| compound | space group | system | method | result |
|---|---|---|---|---|
| In6GaP7 | R3m | - | PET-MAD-S 1.6 (machine-learned potential) | lowest optical phonon at the zone centre (negative if imaginary) 30.60 cm⁻¹; mean lattice thermal conductivity at 300 K 37.94 W/(m K); lattice thermal conductivity across the c axis at 300 K 39.16 W/(m K); lattice thermal conductivity along the c axis at 300 K 35.48 W/(m K); mean lattice thermal conductivity at 300 K with a single isotope of each element 38.26 W/(m K) |
| cobalt digermanide (CoGe2) | No. 58 | lattice fixed to that of IrGe2 | r2SCAN | lowest optical phonon at the zone centre (negative if imaginary) 51.03 cm⁻¹ |
| InGeTe2 | R-3m | +1% uniaxial strain along [1-100], other dimensions held | r2SCAN | lowest optical phonon at the zone centre (negative if imaginary) 14.53 cm⁻¹ |
| Hf2CsN3 | No. 164 | - | r2SCAN | lowest optical phonon at the zone centre (negative if imaginary) 49.11 cm⁻¹; mean lattice thermal conductivity at 300 K 9.311 W/(m K); lattice thermal conductivity across the c axis at 300 K 11.85 W/(m K); lattice thermal conductivity along the c axis at 300 K 4.226 W/(m K); mean lattice thermal conductivity at 300 K with a single isotope of each element 9.337 W/(m K) |
| GaNb2Ta | No. 123 | - | PBEsol | lowest optical phonon at the zone centre (negative if imaginary) 149.0 cm⁻¹; resistivity from phonons at 300 K (in the basal plane) 24.21 μΩ cm; resistivity from phonons at 300 K (along c) 16.98 μΩ cm; electron-phonon coupling constant λ 0.277; electrons' mean free path at 300 K 7.804 nm |
| cubic AlLiK2F6 | No. 225 | - | PBEsol | lowest optical phonon at the zone centre (negative if imaginary) 111.1 cm⁻¹ |
| TiHfSi | No. 189 | - | PBEsol | lowest optical phonon at the zone centre (negative if imaginary) 119.8 cm⁻¹; resistivity from phonons at 300 K (in the basal plane) 57.49 μΩ cm; resistivity from phonons at 300 K (along c) 12.83 μΩ cm; electron-phonon coupling constant λ 0.171; electrons' mean free path at 300 K 8.864 nm |
| GeSiC | No. 156 | -3% [0001] uniaxial strain | PBEsol | lowest optical phonon at the zone centre (negative if imaginary) 76.37 cm⁻¹ |